γ-LiV₂O₅ by PBEsol => volume of the conventional unit cell (Z = 4) 373.0 Å³